Computed values

1. TaSi (space group P213): r2SCAN EFG tensor eigenvalue V_zz for Ta 1.13 ×10²¹ V/m², asymmetry parameter η of the Ta EFG tensor 0.00, magnitude of the Ta quadrupole coupling constant 87.0 MHz, highest Ta NQR frequency 18.6 MHz, EFG tensor eigenvalue V_zz for Si -3.19 ×10²¹ V/m², asymmetry parameter η of the Si EFG tensor 0.00
2. AgScY (space group I4mm, no. 107): r2SCAN EFG tensor eigenvalue V_zz for Ag -4.46 ×10²¹ V/m², asymmetry parameter η of the Ag EFG tensor 0.00
3. barium indium oxide (space group C2/c, no. 15): r2SCAN EFG tensor eigenvalue V_zz for In 9.17 ×10²¹ V/m², asymmetry parameter η of the In EFG tensor 0.63, magnitude of the In quadrupole coupling constant 171 MHz, highest In NQR frequency 27.6 MHz
4. Ag5CuS3 (space group C2/m, no. 12): r2SCAN EFG tensor eigenvalue V_zz for Cu 7.65 ×10²¹ V/m², asymmetry parameter η of the Cu EFG tensor 0.03, magnitude of the Cu quadrupole coupling constant 40.7 MHz, highest Cu NQR frequency 20.4 MHz
5. YNi4Al (space group F-43m): r2SCAN EFG tensor eigenvalue V_zz for Y 0.00 ×10²¹ V/m², EFG tensor eigenvalue V_zz for Ni -3.72 ×10²¹ V/m², asymmetry parameter η of the Ni EFG tensor 0.00, magnitude of the Ni quadrupole coupling constant 14.6 MHz, highest Ni NQR frequency 7.28 MHz, EFG tensor eigenvalue V_zz for Al 0.00 ×10²¹ V/m²
6. Al3Ga2Sr3 (space group P63/mmc, no. 194): r2SCAN EFG tensor eigenvalue V_zz for Ga -3.36 ×10²¹ V/m², asymmetry parameter η of the Ga EFG tensor 0.00, magnitude of the Ga quadrupole coupling constant 13.9 MHz, highest Ga NQR frequency 6.96 MHz, EFG tensor eigenvalue V_zz for Al 0.70 ×10²¹ V/m², asymmetry parameter η of the Al EFG tensor 0.74
7. AsLaRh2 (space group Cmcm, no. 63): r2SCAN EFG tensor eigenvalue V_zz for La -5.05 ×10²¹ V/m², asymmetry parameter η of the La EFG tensor 0.50, magnitude of the La quadrupole coupling constant 25.2 MHz, highest La NQR frequency 5.25 MHz, EFG tensor eigenvalue V_zz for As -5.64 ×10²¹ V/m², asymmetry parameter η of the As EFG tensor 0.00
8. V6WAl2 (space group P-31m): r2SCAN EFG tensor eigenvalue V_zz for Al 1.37 ×10²¹ V/m², asymmetry parameter η of the Al EFG tensor 0.00, magnitude of the Al quadrupole coupling constant 4.86 MHz, highest Al NQR frequency 1.46 MHz
9. KBa2Cr2F11 (space group I4/mmm): r²SCAN+U EFG tensor eigenvalue V_zz for K -0.90 ×10²¹ V/m², asymmetry parameter η of the K EFG tensor 0.00, magnitude of the K quadrupole coupling constant 1.32 MHz, highest K NQR frequency 0.659 MHz, EFG tensor eigenvalue V_zz for Ba -3.54 ×10²¹ V/m², asymmetry parameter η of the Ba EFG tensor 0.00
10. ZnVAsO6 (space group P-31c): r2SCAN EFG tensor eigenvalue V_zz for O 7.12 ×10²¹ V/m², asymmetry parameter η of the O EFG tensor 0.89, magnitude of the O quadrupole coupling constant 4.41 MHz, highest O NQR frequency 1.19 MHz
11. AuCa2Rh (space group P4/mmm, no. 123): r2SCAN EFG tensor eigenvalue V_zz for Ca -0.17 ×10²¹ V/m², asymmetry parameter η of the Ca EFG tensor 0.00, magnitude of the Ca quadrupole coupling constant 0.168 MHz, highest Ca NQR frequency 0.036 MHz, EFG tensor eigenvalue V_zz for Rh 4.44 ×10²¹ V/m², asymmetry parameter η of the Rh EFG tensor 0.00
12. BaFe2LaO6 (space group Fm-3m, no. 225): r²SCAN+U EFG tensor eigenvalue V_zz for Ba 0.26 ×10²¹ V/m², asymmetry parameter η of the Ba EFG tensor 0.00, magnitude of the Ba quadrupole coupling constant 1.50 MHz, highest Ba NQR frequency 0.748 MHz, EFG tensor eigenvalue V_zz for La 0.13 ×10²¹ V/m², asymmetry parameter η of the La EFG tensor 0.00
13. Au2PtZn (space group P4mm, no. 99): r2SCAN EFG tensor eigenvalue V_zz for Zn -1.19 ×10²¹ V/m², asymmetry parameter η of the Zn EFG tensor 0.00, magnitude of the Zn quadrupole coupling constant 3.51 MHz, highest Zn NQR frequency 1.05 MHz
14. F6Li2Tc (space group P-31m, no. 162): r2SCAN EFG tensor eigenvalue V_zz for Li -0.042 ×10²¹ V/m², asymmetry parameter η of the Li EFG tensor 0.00, magnitude of the Li quadrupole coupling constant 0.041 MHz, highest Li NQR frequency 0.021 MHz, EFG tensor eigenvalue V_zz for Tc -0.66 ×10²¹ V/m², asymmetry parameter η of the Tc EFG tensor 0.00
15. CPtZr3 (space group Cmcm, no. 63): r2SCAN EFG tensor eigenvalue V_zz for C 0.39 ×10²¹ V/m², asymmetry parameter η of the C EFG tensor 0.66
16. Ac2InSbO7 (space group Imma): r2SCAN EFG tensor eigenvalue V_zz for In -9.91 ×10²¹ V/m², asymmetry parameter η of the In EFG tensor 0.42, magnitude of the In quadrupole coupling constant 185 MHz, highest In NQR frequency 30.4 MHz, EFG tensor eigenvalue V_zz for Sb 13.0 ×10²¹ V/m², asymmetry parameter η of the Sb EFG tensor 0.20
17. LiTl2InF6 (space group Fm-3m): r2SCAN EFG tensor eigenvalue V_zz for Li 0.00 ×10²¹ V/m², EFG tensor eigenvalue V_zz for Tl 0.00 ×10²¹ V/m², EFG tensor eigenvalue V_zz for In 0.00 ×10²¹ V/m², EFG tensor eigenvalue V_zz for F 7.39 ×10²¹ V/m², asymmetry parameter η of the F EFG tensor 0.00
18. B2RuY (space group Pnma, no. 62): r2SCAN EFG tensor eigenvalue V_zz for B 0.29 ×10²¹ V/m², asymmetry parameter η of the B EFG tensor 0.94, magnitude of the B quadrupole coupling constant 0.284 MHz, highest B NQR frequency 0.161 MHz
19. CoPt5Sc6 (space group Cmmm, no. 65): r2SCAN EFG tensor eigenvalue V_zz for Co -0.44 ×10²¹ V/m², asymmetry parameter η of the Co EFG tensor 0.41, magnitude of the Co quadrupole coupling constant 4.46 MHz, highest Co NQR frequency 0.939 MHz
20. Ga3Pu (space group P63/mmc, no. 194): r2SCAN EFG tensor eigenvalue V_zz for Ga -2.32 ×10²¹ V/m², asymmetry parameter η of the Ga EFG tensor 0.04, magnitude of the Ga quadrupole coupling constant 9.59 MHz, highest Ga NQR frequency 4.80 MHz
21. Zr2Ir3Si (space group R-3m): r2SCAN EFG tensor eigenvalue V_zz for Zr 2.72 ×10²¹ V/m², asymmetry parameter η of the Zr EFG tensor 0.00, magnitude of the Zr quadrupole coupling constant 11.6 MHz, highest Zr NQR frequency 3.47 MHz, EFG tensor eigenvalue V_zz for Si -2.02 ×10²¹ V/m², asymmetry parameter η of the Si EFG tensor 0.00
22. Ag3Mg2 (space group I4/mmm, no. 139): r2SCAN EFG tensor eigenvalue V_zz for Mg 0.17 ×10²¹ V/m², asymmetry parameter η of the Mg EFG tensor 0.00, magnitude of the Mg quadrupole coupling constant 0.827 MHz, highest Mg NQR frequency 0.248 MHz
23. Ga2RhZr (space group Cmcm, no. 63): r2SCAN EFG tensor eigenvalue V_zz for Ga 4.38 ×10²¹ V/m², asymmetry parameter η of the Ga EFG tensor 0.24, magnitude of the Ga quadrupole coupling constant 18.1 MHz, highest Ga NQR frequency 9.14 MHz
24. Cl4Cs3F3Pb2 (space group Imm2, no. 44): r²SCAN+rVV10 EFG tensor eigenvalue V_zz for Pb 4.56 ×10²¹ V/m², asymmetry parameter η of the Pb EFG tensor 0.00
25. B2O6RbSb (space group Pmn21, no. 31): r2SCAN EFG tensor eigenvalue V_zz for Rb 2.41 ×10²¹ V/m², asymmetry parameter η of the Rb EFG tensor 0.33, magnitude of the Rb quadrupole coupling constant 7.77 MHz, highest Rb NQR frequency 3.95 MHz, EFG tensor eigenvalue V_zz for Sb -6.17 ×10²¹ V/m², asymmetry parameter η of the Sb EFG tensor 0.45
26. Ag2CuSbSe4 (space group I-42m): r²SCAN+rVV10 EFG tensor eigenvalue V_zz for Sb 0.71 ×10²¹ V/m², asymmetry parameter η of the Sb EFG tensor 0.00, magnitude of the Sb quadrupole coupling constant 9.32 MHz, highest Sb NQR frequency 2.80 MHz, EFG tensor eigenvalue V_zz for Se 38.4 ×10²¹ V/m², asymmetry parameter η of the Se EFG tensor 0.25
27. Al4AuNiY2 (space group Amm2, no. 38): r2SCAN EFG tensor eigenvalue V_zz for Ni 3.37 ×10²¹ V/m², asymmetry parameter η of the Ni EFG tensor 0.24, magnitude of the Ni quadrupole coupling constant 13.2 MHz, highest Ni NQR frequency 6.66 MHz
28. FrLiMgPo2 (space group I-4m2, no. 119): r²SCAN+rVV10 EFG tensor eigenvalue V_zz for Mg 0.35 ×10²¹ V/m², asymmetry parameter η of the Mg EFG tensor 0.00, magnitude of the Mg quadrupole coupling constant 1.67 MHz, highest Mg NQR frequency 0.501 MHz, EFG tensor eigenvalue V_zz for Po -23.6 ×10²¹ V/m², asymmetry parameter η of the Po EFG tensor 0.75
29. C11H11BrO2 (space group P-1, no. 2): r²SCAN+rVV10 EFG tensor eigenvalue V_zz for Br 69.6 ×10²¹ V/m², asymmetry parameter η of the Br EFG tensor 0.00, magnitude of the Br quadrupole coupling constant 519 MHz, highest Br NQR frequency 260 MHz
30. Na2PtO2 (space group Immm): r2SCAN EFG tensor eigenvalue V_zz for Na -1.92 ×10²¹ V/m², asymmetry parameter η of the Na EFG tensor 0.14, magnitude of the Na quadrupole coupling constant 4.82 MHz, highest Na NQR frequency 2.42 MHz, EFG tensor eigenvalue V_zz for O -10.4 ×10²¹ V/m², asymmetry parameter η of the O EFG tensor 0.59
31. CeIr2 (space group Fd-3m): r2SCAN EFG tensor eigenvalue V_zz for Ce 0.00 ×10²¹ V/m²
32. C12H36Br2P4Tc (space group I-42m, no. 121): r²SCAN+rVV10 EFG tensor eigenvalue V_zz for Br 31.1 ×10²¹ V/m², asymmetry parameter η of the Br EFG tensor 0.20, magnitude of the Br quadrupole coupling constant 232 MHz, highest Br NQR frequency 117 MHz